Computed values

With r2SCAN+rVV10, we obtain for Zr2TeS3 (C2/m) an average phonon wavenumber of 192 1/cm, a Debye temperature from the mean lattice vibrational frequency of 368 K, a largest gap in the phonon spectrum of 0 1/cm, a zero-point energy of 35.6 meV per atom and a c_v at 298 K of 0.339 J/g·K.

Calculations on CaZn13 (No. 226) with r²SCAN yield a mean phonon frequency ⟨ω⟩ for Ca atoms of 121 1/cm and a mean phonon frequency ⟨ω⟩ for Zn atoms of 143 1/cm.

Calculations on SrTi4O8 (P-1) with r2SCAN+U yield a mean phonon frequency ⟨ω⟩ for Sr atoms of 120 1/cm, a mean phonon frequency ⟨ω⟩ for Ti atoms of 296 1/cm and a mean phonon frequency ⟨ω⟩ for O atoms of 436 1/cm.